DFT results

- tetragonal Fe2PrBaSi6 (P4mm): r2SCAN (remark: 4f moments left out; the magnetic order is undecided) net moment per formula unit 2.37 μB
- tetragonal FeGaCu2Te4 (I-4): WC (remark: other calculations of this phase find no net moment) total magnetic moment per formula unit 3.65 μB
- monoclinic CrMn2O4 (C2/c): r2SCAN+U (remark: the magnetic order is undecided) magnetic moment 2.00 μB per formula unit
- tetragonal CrMgK2F6 (P4/mbm): r2SCAN+U (remark: the magnetic order is undecided) magnetic moment per formula unit 4.0 μB
- Cs2Re2S5 (R-3c): rev-vdW-DF2 total magnetic moment 0.00 μB per formula unit
- monoclinic MoCaSbO6 (C2/c): r2SCAN+U magnetic moment per formula unit 0.00 μB
- cubic BeKAs (P2_13): r2SCAN+rVV10 total magnetic moment per formula unit 0.00 μB
- monoclinic NbGd2KO6 (C2/m): r2SCAN magnetic moment 0.00 μB per formula unit
- rhombohedral In2Ni3S2 (R-3m): r2SCAN total magnetic moment 0.00 μB/formula unit
- orthorhombic Cu2CeLa3O8 (Amm2): HSE06 net moment per formula unit 0.12 μB
- orthorhombic TiMnAgS4 (Imma): r2SCAN magnetic moment 4.00 μB/formula unit
- NiIrCl5 (C2/c): r2SCAN+U+rVV10 (remark: the magnetic order is undecided) total magnetic moment 2.00 μB per formula unit
- tetragonal In4Rh5Mn (P4/mmm): HSE03 total magnetic moment per formula unit 4.89 μB
- tetragonal Mo3FeCa2O12 (I4_1/a): r2SCAN magnetic moment per formula unit 0.00 μB
- monoclinic ZrHf2CaN4 (P2/m): r2SCAN net moment per formula unit 0.00 μB
- orthorhombic BiLi3H (Immm): optB86b-vdW total magnetic moment 0.00 μB per formula unit